At the r2SCAN level, Nb2Te (space group P4/nmm) shows a phonon-limited resistivity at 300 K along the best direction of 132.34 μΩ cm.